We ran Meep, on r2SCAN+D4 on Ga4HfSe6 (R-3m) (gap: own, wavelength: 248, period: 100, width: 30, height: 150) and found that its wire-grid polarisation extinction ratio for 248 nm light is 39.9 dB and its TM transmittance of the wire-grid polarizer at 248 nm is 41 %.

When Rb₂NaIn₃Te₆ (Ibam) (gap: G0W0, wavelength: 248, period: 100, width: 30, height: 150) is calculated with Meep, on r2SCAN+rVV10 with the gap of G0W0 from r2SCAN, the wire-grid polarisation extinction ratio for 248 nm light is 36.3 dB and the TM transmittance of the wire-grid polarizer at 248 nm is 43 %.

We ran Meep, on r2SCAN with the gap of G0W0 from r2SCAN on CuMgVO₄ (Cmcm) (gap: G0W0, wavelength: 248, period: 100, width: 30, height: 150) and found that its wire-grid polarisation extinction ratio for 248 nm light is 8.1 dB and its TM transmittance of the wire-grid polarizer at 248 nm is 61 %.